{"compound": "Al7Nb6Pd16", "space_group": "Fm-3m, #225", "method": "DFT-LDA", "total magnetic moment [μB/formula unit]": 0.00}
{"compound": "L21 Co2GeTi", "method": "r²SCAN+rVV10", "total magnetic moment [μB/formula unit]": 2.0}
{"compound": "TaMo2Be2", "space_group": "P4/mbm", "method": "r2SCAN meta-GGA", "total magnetic moment [μB/formula unit]": 0.00}
{"compound": "BiCsO8Rb2V2", "space_group": "P-3m1, #164", "method": "r2SCAN meta-GGA", "total magnetic moment [μB/formula unit]": 0.00}
{"compound": "Ni6O11V2", "space_group": "R-3, #148", "method": "r²SCAN+U", "total magnetic moment [μB/formula unit]": 0.00}
{"compound": "AlCuF6", "space_group": "P3, #143", "method": "r2SCAN meta-GGA", "remark": "doubtful; another spin order may be lower", "total magnetic moment [μB/formula unit]": 1.27}
{"compound": "ErAgTe2", "space_group": "P-421m", "method": "MVS", "remark": "other calculations of this phase find no net moment", "total magnetic moment [μB/formula unit]": 3.0}
{"compound": "NPb2Ti2", "space_group": "P-3m1, #164", "method": "r2SCAN meta-GGA", "total magnetic moment [μB/formula unit]": 0.00}
{"compound": "F4MgMn", "space_group": "Cm, #8", "method": "r²SCAN+U", "total magnetic moment [μB/formula unit]": 0.00}
{"compound": "AlPtU", "space_group": "P-62m, #189", "method": "r2SCAN meta-GGA", "total magnetic moment [μB/formula unit]": 0.00}
{"compound": "MnNiBi2", "space_group": "P-3m1", "method": "DFT (PBE)", "remark": "another spin order may be lower", "total magnetic moment [μB/formula unit]": 4.03}
{"compound": "WRu3Si2", "space_group": "P4/mmm", "method": "r2SCAN meta-GGA", "total magnetic moment [μB/formula unit]": 0.00}
{"compound": "Ag5CdCl8", "space_group": "I-4", "method": "r²SCAN+rVV10", "total magnetic moment [μB/formula unit]": 0.00}
{"compound": "NiPt2Rh21", "space_group": "Immm, #71", "method": "DFT (PBEsol)", "remark": "another spin order may be lower", "total magnetic moment [μB/formula unit]": 1.07}
{"compound": "F3FeNiO", "space_group": "P-1, #2", "method": "r²SCAN+rVV10", "total magnetic moment [μB/formula unit]": 3.0}
{"compound": "KH3Cu2S2O10", "space_group": "C2/m", "method": "PBEsol+SOC", "remark": "other calculations of this phase find no net moment", "total magnetic moment [μB/formula unit]": 2.00}
{"compound": "BiScS2", "space_group": "C2/c", "method": "r²SCAN+rVV10", "total magnetic moment [μB/formula unit]": 0.00}
{"compound": "Cr2S4Ti", "space_group": "C2/m, #12", "method": "DFT (PBEsol)", "total magnetic moment [μB/formula unit]": 5.9}
{"compound": "Rh2O3(II)-type iron sesquioxide", "method": "r²SCAN+U", "total magnetic moment [μB/formula unit]": 0.00}
{"compound": "PdSe4V", "space_group": "P-3m1, #164", "method": "DFT (PBEsol)", "remark": "the magnetic order is undecided", "total magnetic moment [μB/formula unit]": 1.22}
{"compound": "Ba2O8SrV2", "space_group": "R3m, #160", "method": "r²SCAN+rVV10", "total magnetic moment [μB/formula unit]": 0.00}
{"compound": "AgB4Mo4Sb", "space_group": "P222_1, #17", "method": "r2SCAN meta-GGA", "total magnetic moment [μB/formula unit]": 0.00}
{"compound": "L10 iron palladium", "space_group": "P4/mmm, #123", "method": "AM05", "total magnetic moment [μB/formula unit]": 3.25}
{"compound": "B11C12N9", "space_group": "Fmm2", "method": "r2SCAN meta-GGA", "total magnetic moment [μB/formula unit]": 0.00}